formula & symmetry & system & method & remark & result \\
\hline
Pb$_{2}$VO$_{2}$F$_{5}$ & P$\bar{1}$ & - & r2SCAN meta-GGA & - & E_above_hull 0.0 meV/atom; cohesive energy per atom 4.66 eV/atom; crystallographic density D$_{x}$ 6.81 g/cm^3; E$_{form}$ (SOC) -2.549 eV/atom \\
Cd$_{6}$Te$_{5}$Se & Cm & +2.25% biaxial strain in the (010) plane, other dimensions held & HSE06 hybrid DFT & without LO-TO splitting & top zone-centre optical mode 158 cm-1 \\
bismuth antimonide BiSb & Pmma & - & r²SCAN+rVV10 & - & N(E$_{F}$) including spin-orbit coupling 0.08 per eV per atom \\
barium samarium iron oxide Ba$_{2}$Sm$_{2}$Fe$_{4}$O$_{11}$ & Cmmm & - & r²SCAN+U & - & average Bader volume of Ba 21.3 Å^3; average Bader volume of Sm 14.9 Å^3; average Bader volume of Fe 7.9 Å^3; average Bader volume of O 12.4 Å^3 \\
strontium manganese telluride SrMn$_{2}$Te$_{3}$ & P$\bar{3}$m1 & - & r²SCAN+SOC & not the ground state & total magnetic moment per atom 1.67 μB/atom \\
Ni-Al-Sn compound Ni$_{15}$AlSn$_{4}$ & P4/mmm & - & r2SCAN meta-GGA & - & ⟨q$_{Bader}$⟩(Ni) -0.29 e; ⟨q$_{Bader}$⟩(Al) 1.98 e; ⟨q$_{Bader}$⟩(Sn) 0.58 e \\
zirconium ruthenium palladium antimonide Zr$_{2}$RuPdSb$_{2}$ & I$\bar{4}$2d & - & r²SCAN with spin–orbit coupling & The undoped crystal's own electrons and holes change the coefficient by 10 μV/K or more up to 10¹⁹ per cm³ at 900 K, and the second set's often at heavier doping and lower temperature too. Those values hang on the gap, and on giving electrons and holes the same relaxation time. HSE06 gives these bands a gap of 1.14 eV & intrinsic Seebeck coefficient at 600 K -30 uV/K; intrinsic Seebeck coefficient at 900 K -55 uV/K \\
rutile TaO$_{2}$ & - & - & HSE06 hybrid DFT & - & DOS within ~0.2 eV of E$_{F}$ 0.246 states/eV per atom \\
indium manganese gallium fluoride InMnGaF$_{6}$ & P312 & - & GGA-PBEsol & without LO-TO splitting & top zone-centre optical mode 485 cm-1 \\
Sr2Au2Sn & C2/c & - & r2SCAN meta-GGA & - & ρλ along the worst axis 82.5 ×10⁻¹⁶ Ω m² \\
tetragonal MnCuAs & P4/nmm & (111) surface, ending in As over Mn & r2SCAN meta-GGA & - & vertical relaxation of surface arsenic (negative towards the centre of the slab) 0.01 Å \\
GaF2 & C2/c & electrons & HSE06 with spin–orbit coupling & - & Seebeck coefficient at 900 K and a carrier concentration of 1e+18 cm⁻³ -562 uV/K; Seebeck coefficient at 900 K and a carrier concentration of 1e+19 cm⁻³ -365 uV/K; Seebeck coefficient at 900 K and a carrier concentration of 1e+20 cm⁻³ -179 uV/K \\
K3Sc3NpTe8 & R-3m & - & r²SCAN+rVV10 & - & Te 5s electron count per atom (filled states) 1.8; band center ε_5s − E$_{VBM}$ of occupied Te states -10.31 eV; Te 5p electron count per atom (filled states) 4.7; band center ε_5p − E$_{VBM}$ of occupied Te states -1.89 eV \\
C$_{14}$H$_{8}$Cu$_{2}$N$_{6}$O & C2/c & vacant N site, site 8f at 0.13 0.18 0.13, in equilibrium with the phases into which the crystal would decompose & r²SCAN+rVV10 with HSE06 band edges & - & defect formation energy at the valence band maximum (q = -1) 2.58 eV \\
potassium silver zirconium fluoride KAgZrF$_{6}$ & P312 & at 20 GPa & GGA-PBEsol & - & lowest optical-branch frequency at the BZ center (negative for an imaginary mode) -211.1 cm-1; one-third of the trace of the high-frequency dielectric tensor 2.858; mean long-wavelength refractive index 1.691; optical anisotropy Δn (n$_{e}$ − n$_{o}$) -0.110 \\
Zr-Ga compound Zr$_{5}$Ga & P4/mmm & - & r2SCAN meta-GGA & - & Zr 4d partial density of states at the Fermi level per eV per Zr atom 1.11; Ga 4s partial density of states at the Fermi level per eV per Ga atom 0.029; Ga 4p partial density of states at the Fermi level per eV per Ga atom 0.30 \\